Computed values

PBE gives Ca2MgPdZn (space group Imm2) a volume of the unit cell of 244.6 Å³ and a number of atoms in the cell of 10.
PET-OMat-S (machine-learned potential) predicts that HfC (hafnium monocarbide) (space group P63mc) (remark: doubtful: it relaxed to a cell whose proportions differ from the given one's by over 8%) has a conventional cell volume (Z = 4) of 123.0 Å³.
r²SCAN predicts that Pb3NiCa (space group Pm-3m) has a unit cell volume (Z = 1) of 138.9 Å³.
rev-vdW-DF2 gives NaHS (sodium bisulfide) (space group P21/m) a cell volume (Z = 2) of 101.6 Å³.
PBE gives Nb2VTaO10 (space group Pm) a volume of the unit cell of 236.8 Å³ and a number of formula units Z of 1.
BLYP+D3(BJ) predicts that Ag3PS4 (silver tetrathiophosphate) (space group I-42m) has a unit cell volume (Z = 2) of 347.5 Å³.
rev-vdW-DF2 gives MoAgCuTe4 (space group P222) a unit cell volume of 209.0 Å³ and a number of atoms in the cell of 7.
r²SCAN+rVV10 predicts that AlGeAsO6 (space group P42nm) has a unit cell volume (Z = 2) of 161.8 Å³.
MACE-MPA-0 (machine-learned potential) predicts that In4TlI5 (space group Immm) has a volume of the conventional unit cell of 887.7 Å³ and a number of atoms in the cell of 20.
PET-OMAD-S (machine-learned potential) predicts that SnInAu (space group R-3m) has a volume of the unit cell (hexagonal axes) of 432.2 Å³ and a number of formula units Z of 6.
PBE+D3(BJ) gives wurtzite zinc(II) sulfide a unit-cell volume of 77.89 Å³ and a number of formula units Z of 2.
r²SCANh gives CdMgS2 (space group Pmc21) a cell volume V of 191.2 Å³ and a number of formula units Z of 2.
rev-vdW-DF2 predicts that tetragonal BFO has a volume of the conventional unit cell (5 atoms) of 65.53 Å³ and a volume per atom of 13.11 Å³.
r²SCAN predicts that ZrAg2RbKTe4 (space group P2) has a volume of the unit cell of 314.7 Å³ and a number of formula units Z of 1.
SevenNet-l3i5 (machine-learned potential) predicts that Co3MoSi2 (space group P4/mmm) has a unit cell volume of 69.37 Å³ and a number of atoms in the cell of 6.
r²SCAN+rVV10 predicts that CrCl2 (chromous chloride) (space group I41/a) has a volume of the conventional unit cell of 543.4 Å³ and a number of atoms in the cell of 24.
MACE-MPA-0 (machine-learned potential) predicts that TiNi4SiO8 (space group F-43m) has a volume of the conventional unit cell (56 atoms) of 567.0 Å³ and a volume per atom of 10.13 Å³.
SevenNet-l3i5+D3(BJ) (machine-learned potential) gives AlIn6As4Sb3 (space group Imm2) a cell volume of 851.1 Å³, a number of formula units Z of 2 and a volume per atom of 30.40 Å³.
r²SCAN predicts that Sc2O3 (scandium(III) oxide) (space group R-3c) has a volume of the conventional unit cell (hexagonal axes) of 350.1 Å³ and a number of formula units Z of 6.
HSEsol gives ZnAgCa2 (space group P4/mmm) a unit-cell volume (4 atoms) of 99.06 Å³ and a volume per atom of 24.76 Å³.
r²SCAN predicts that AlNb4C2P (space group P-6m2) has a conventional cell volume (8 atoms) of 113.3 Å³ and a volume per atom of 14.17 Å³.
PBE+D3(BJ) gives ZnSe (zinc(II) selenide) a cell volume of 181.1 Å³ and a number of atoms in the cell of 8.
r²SCAN gives Ga7N3As4 (space group R3) a volume of the conventional unit cell (hexagonal axes, Z = 3) of 713.5 Å³ and a volume per atom of 16.99 Å³.
PBEsol gives AgZrCd (space group P63/mmc) a conventional cell volume (Z = 2) of 114.0 Å³.